DFT results

InGaAlBSb4 [P222] by r2SCAN => mean nearest-neighbour (NN) distance of indium for a coordination number of 4 2.771 angstrom